DFT results

With r2SCAN meta-GGA, we obtain for CuMgO2 (space group Cmmm) a calculated band gap of 0.00 eV.

Calculations on BaAg2SiS2Te2 (space group C2) (+2.4% biaxial strain in the (001) plane) with WC yield a calculated minimum vertical band gap of 0.925 eV.